First-principles data

rMS-RPBEl predicts that ZrV2SnSe8 in C2 (remark: another spin order may be lower) has a magnetic moment of 2.14 μB/formula unit. r²SCAN predicts that Nd5Sb3 in P63/mcm, No. 193 (remark: 4f moments left out; the magnetic order is undecided) has a magnetic moment of 0.97 μB/formula unit. r²SCAN gives TiCl2F2 in I41/a, No. 88 a magnetic moment of 0.00 μB/formula unit. r2SCAN+rVV10 gives InBr3 in P21/c a magnetic moment of 0.00 μB/formula unit. r2SCAN+U+rVV10 gives TlCu2SnCl8 in P-1 a magnetic moment of 0.00 μB/formula unit. r²SCAN gives La2MgN in Cmcm, No. 63 a magnetic moment of 0.00 μB/formula unit. rVV10+SOC predicts that HfVS4 in P-3m1, No. 164 (remark: another spin order may be lower) has a magnetic moment of 1.01 μB/formula unit. r2SCAN+rVV10 predicts that Li2ErCuBr6 in C2, No. 5 (remark: 4f moments left out) has a magnetic moment of 0.00 μB/formula unit. r²SCAN gives ScBeB4 in Cmmm a magnetic moment of 0.00 μB/formula unit. r2SCAN+U gives Ca2VWO6 in P21/c, No. 14 a magnetic moment of 0.00 μB/formula unit. LDA predicts that MnNiP in P-62m, No. 189 has a magnetic moment of 0.00 μB/formula unit. HSE06+D3 predicts that Cu2MnAl Heusler alloy has a magnetic moment of 4.0 μB/formula unit. GGA-PBEsol gives Ni6Co8AlRu in I4/mmm (remark: another spin order may be lower) a magnetic moment of 14.65 μB/formula unit. GGA-PBEsol gives B2 TiCo in Pm-3m a magnetic moment of 0.00 μB/formula unit. r2SCAN+D4 predicts that Fe2VSn in Fm-3m, No. 225 (remark: in its own antiferromagnetic order) has a magnetic moment of 0.00 μB/formula unit. LDA predicts that MnFe2MgN in P4/mmm, No. 123 (remark: another spin order may be lower) has a magnetic moment of 2.74 μB/formula unit. r²SCAN gives Li12BaGe4 in Im-3, No. 204 (remark: the magnetic order is undecided) a magnetic moment of 1.14 μB/formula unit. r2SCAN+rVV10 gives Cs2CaMgCl6 in Fm-3m a magnetic moment of 0.00 μB/formula unit. optB86b-vdW gives 1T-RhTe2 in P-3m1 a magnetic moment of 0.00 μB/formula unit. GGA-PBEsol predicts that CuNb3O8 in P1 has a magnetic moment of 0.00 μB/formula unit. GGA-PBE predicts that CsLaFeTaO6 in F-43m (remark: another spin order may be lower) has a magnetic moment of 5.00 μB/formula unit. r²SCAN gives Ni2PtTe2 in P21/m, No. 11 a magnetic moment of 0.00 μB/formula unit. r²SCAN gives PdGaO2 in R-3m, No. 166 a magnetic moment of 0.00 μB/formula unit. r2SCAN+rVV10 gives orthorhombic zinc silicon nitride a magnetic moment of 0.00 μB/formula unit.